CaAu8Al4 [I4/mmm] / r²SCAN / conventional cell volume: 459.9 Å³ / number of formula units Z: 2
TaTi3P2 [I4mm] / GGA-PBEsol / conventional cell volume: 173.0 Å³ / number of formula units Z: 2